Computed values

In₅Ga₃P₄As₄ [R3m, No. 160] by PET-MAD-S 1.6 (machine-learned potential) → unit-cell volume (hexagonal axes) 1199 Å³, number of formula units Z 3, volume per atom 24.99 Å³
NaCl-type YbSe by r2SCAN meta-GGA → conventional cell volume (Z = 4) 197.5 Å³, volume per atom 24.68 Å³
Cs2Sr2AsSb [P4mm] by r2SCAN meta-GGA → cell volume V 269.6 Å³, number of formula units Z 1
K₃Cd₄F₁₂ [Im-3, No. 204] by r2SCAN meta-GGA → volume of the unit cell 640.7 Å³, number of formula units Z 2, volume per atom 16.86 Å³
GdPt [Pnma] by optB86b-vdW → conventional cell volume (Z = 4) 178.8 Å³, volume per atom 22.35 Å³
SrGe(BO3)2 [P21/c] by r2SCAN meta-GGA → volume of the unit cell 434.0 Å³, number of atoms in the cell 40
Pb₅C₄Ge [Imm2, No. 44] by r2SCAN meta-GGA → volume of the conventional unit cell 419.4 Å³, number of atoms in the cell 20
WC-type MoN [P-6m2, No. 187] by r2SCAN meta-GGA → unit-cell volume (Z = 1) 20.23 Å³
NiPt₃ [R-3m, No. 166] by r2SCAN meta-GGA → conventional cell volume (hexagonal axes, Z = 6) 346.6 Å³, volume per atom 14.44 Å³
Ga₄BAs₄Sb [R3m, No. 160] by MACE-MPA-0 (machine-learned potential) → unit-cell volume (hexagonal axes) 685.4 Å³, number of formula units Z 3
MoTa2VC3 [R3m] by r2SCAN meta-GGA → cell volume (hexagonal axes, 21 atoms) 239.7 Å³, volume per atom 11.41 Å³
ZrCl₂ [P6₃/mmc, No. 194] by HSE06+D3 → unit cell volume 122.3 Å³, number of atoms in the cell 6, volume per atom 20.39 Å³